DFT results

[r2SCAN meta-GGA] Sr3Al2Sn2 (space group Immm), (101) surface, ending in half a plane of Sr over Sn: vertical relaxation of surface strontium (negative towards the centre of the slab) = -0.01 Å
[r2SCAN meta-GGA] cubic GaAs, (100) surface, outermost layer a half-occupied layer of Ga, subsurface As: vertical relaxation of surface gallium (negative towards the centre of the slab) = -1.14 Å
[r2SCAN meta-GGA] rhombohedral Ba₃Y₄O₉ (space group R32), (0001) surface, outermost layer Y, subsurface 3 O: vertical relaxation of surface yttrium (negative towards the centre of the slab) = -0.40 Å
[r2SCAN meta-GGA] monoclinic TiV₂Se₄ (space group C2/m), (201̄) surface, outermost layer Se, subsurface VSe: vertical relaxation of surface selenium (negative towards the centre of the slab) = -0.01 Å
[r2SCAN meta-GGA] monoclinic Ba₃B₆O₁₁F₂ (space group P2₁), (001) surface, outermost layer BaO, subsurface BO: vertical relaxation of surface oxygen (negative towards the centre of the slab) = -0.17 Å, vertical relaxation of surface barium (negative towards the centre of the slab) = -0.20 Å
[r2SCAN meta-GGA] tetragonal MnAl₃ (space group I4/mmm), (112) surface, outermost layer MnAl₃, subsurface MnAl₃: vertical relaxation of surface aluminum (negative towards the centre of the slab) = 0.15 Å, vertical relaxation of surface manganese (negative towards the centre of the slab) = -0.10 Å
[r2SCAN+U] rhombohedral ZnCrF₆ (space group R3̄), (0001) surface, outermost layer a half-occupied layer of Zn, subsurface 3 F: vertical relaxation of surface zinc (negative towards the centre of the slab) = -2.04 Å
[r2SCAN meta-GGA] orthorhombic Y₃Si₂O₈Cl (space group Pnma), (010) surface, outermost layer O, subsurface YO: vertical relaxation of surface oxygen (negative towards the centre of the slab) = -0.09 Å
[r2SCAN meta-GGA] orthorhombic CaNiIn₂ (space group Cmcm), (010) surface, outermost layer Ca, subsurface 2 In: vertical relaxation of surface calcium (negative towards the centre of the slab) = -0.22 Å
[r2SCAN meta-GGA] tetragonal VAuGa (space group P4/nmm), (101) surface, outermost layer Au, subsurface V: vertical relaxation of surface gold (negative towards the centre of the slab) = -0.37 Å
[r2SCAN+rVV10] monoclinic AgGeSeS₂ (space group C2/m), (100) surface, outermost layer S, subsurface S and Ag: vertical relaxation of surface sulfur (negative towards the centre of the slab) = 0.06 Å
[r2SCAN meta-GGA] beta-MoGe₂ (space group I4/mmm), (001) surface, outermost layer Ge, subsurface Mo: vertical relaxation of surface germanium (negative towards the centre of the slab) = -0.02 Å
[r2SCAN meta-GGA] Mg2NF (space group I41/amd), (100) surface, ending in Mg2NF over Mg2NF: vertical relaxation of surface nitrogen (negative towards the centre of the slab) = -0.01 Å, vertical relaxation of surface fluorine (negative towards the centre of the slab) = 0.14 Å
[r2SCAN+rVV10] C9H7BrCuN3O2 (space group P-1), (111) surface, ending in OH2 (out of C4O2H4) over C4OH2 (out of C4O2H4) and CuC4N2H: vertical relaxation of surface oxygen (negative towards the centre of the slab) = 0.44 Å
[r2SCAN meta-GGA] GdAuSn (space group P63mc), (10-10) surface, ending in half a plane of Gd over AuSn: vertical relaxation of surface gadolinium (negative towards the centre of the slab) = -0.51 Å
[r2SCAN meta-GGA] LaRh2ZnSi (space group P4/nmm), (101) surface, ending in half a plane of La over RhZn: vertical relaxation of surface lanthanum (negative towards the centre of the slab) = -0.28 Å
[r2SCAN+rVV10] trigonal Rb₃Sb₂Br₉ (space group P3̄m1), (101̄1) surface, outermost layer a half-occupied layer of Br, subsurface RbBr: vertical relaxation of surface bromine (negative towards the centre of the slab) = -0.43 Å
[r2SCAN+rVV10] IrF5 (space group C2/c), (110) surface, ending in F over F and F: vertical relaxation of surface fluorine (negative towards the centre of the slab) = 0.02 Å
[r2SCAN+rVV10] orthorhombic CsGdSiS₄ (space group P2₁2₁2₁), (011) surface, outermost layer a half-occupied layer of S, subsurface a half-occupied layer of Gd, S, Si, a half-occupied layer of S and S: vertical relaxation of surface sulfur (negative towards the centre of the slab) = -0.11 Å
[r2SCAN meta-GGA] CuAu-ordered CuInS₂, (112) surface, outermost layer S, subsurface CuIn: vertical relaxation of surface sulfur (negative towards the centre of the slab) = -0.01 Å
[r2SCAN meta-GGA] tetragonal LaPd₄In₂ (space group I4/mmm), (101) surface, outermost layer a half-occupied layer of La, subsurface In: vertical relaxation of surface lanthanum (negative towards the centre of the slab) = -0.54 Å
[r2SCAN meta-GGA] SrMg9Al2 (space group I41/amd), (110) surface, ending in half a plane of SrMg over 2 Mg: vertical relaxation of surface strontium (negative towards the centre of the slab) = -0.34 Å, vertical relaxation of surface magnesium (negative towards the centre of the slab) = -0.18 Å
[r2SCAN meta-GGA] TlAl(SO4)2 (space group P-3m1), (01-12) surface, ending in O over O, S, 2 O, O, TlAl, O and S: vertical relaxation of surface oxygen (negative towards the centre of the slab) = -2.75 Å
[r2SCAN meta-GGA] orthorhombic TaNiP (space group Pnma), (100) surface, outermost layer Ta, subsurface Ni: vertical relaxation of surface tantalum (negative towards the centre of the slab) = -0.46 Å